crystal & symmetry & method & maximum polar LO phonon wavenumber [cm⁻¹] \\
\hline
rhombohedral BaCo(PO$_4$)$_2$ & R$\bar{3}$ & r²SCAN+U and HSE06 & 1117 \\